{"formula": "C13H14N2O2S", "sg": "P21", "xc": "r2SCAN+rVV10", "average electron effective mass [m0]": 2.40}
{"formula": "F7 Pa1 Tl3", "sg": "Cm", "xc": "r2SCAN meta-GGA", "average electron effective mass [m0]": 1.10}
{"formula": "At1 O1 Y1", "sg": "P4/nmm", "xc": "r2SCAN+rVV10", "average electron effective mass [m0]": 1.60}
{"formula": "Al2 As3 B4 N3", "sg": "Amm2", "xc": "rVV10", "average electron effective mass [m0]": 0.44}
{"formula": "ordered Ga0.875Al0.125N", "sg": "Cm", "case": "under 6 GPa pressure", "xc": "DFT (PBEsol)", "average electron effective mass [m0]": 0.20}
{"formula": "TbErW2N6", "sg": "C2/c", "xc": "r2SCAN meta-GGA", "average electron effective mass [m0]": 1.60}
{"formula": "Sb4TeSe3Cl4", "sg": "P3m1", "case": "on the lattice of Sb4TeSe3Br4", "xc": "r2SCAN+D4", "average electron effective mass [m0]": 0.28}
{"formula": "F7 In3 Se1", "sg": "P3m1", "xc": "r2SCAN+rVV10", "average electron effective mass [m0]": 0.56}
{"formula": "LaLuCu2O2Se2", "sg": "P4mm", "xc": "PBEsol+U", "average electron effective mass [m0]": 0.22}
{"formula": "barium amide", "sg": "I41/amd", "xc": "r2SCAN meta-GGA", "average electron effective mass [m0]": 0.50}
{"formula": "palladium selenite", "sg": "Pnma", "xc": "r2SCAN meta-GGA", "average electron effective mass [m0]": 1.20}
{"formula": "Ca1 F6 K2 V1", "sg": "Fm-3m", "xc": "r2SCAN+U", "average electron effective mass [m0]": 0.56}